DFT results

With DFT (r2SCAN), we obtain for Gd6NiSi2S14 (space group P3, No. 143) an energy above hull of 0.0 meV/atom, a cohesive energy of 5.27 eV/atom and a density of 5.18 g/cm³.
Calculations on CrAsS2 (space group C2/m, No. 12) (cell parameters taken from CrSbS2) with hybrid DFT (HSE06) yield a theoretical band gap of 0.00 eV.
Calculations on CdSn5Te6 (space group C2/m, No. 12) (ε_biax = +2% in the (001) plane) with BLYP yield an energy relative to the unstrained cell of 4.670 meV/atom and a mean in-plane stress, positive in tension of 1.025 GPa.
Calculations on n-type carriers in alpha-hexacelsian (BaAl2Si2O8) with HSE06 + spin-orbit coupling yield a Seebeck coefficient at 300 K (doping 1e+18 per cm³) of -401 μV/K, a Seebeck coefficient at 300 K (doping 1e+19 per cm³) of -210 μV/K and a Seebeck coefficient at 300 K (doping 1e+20 per cm³) of -67 μV/K.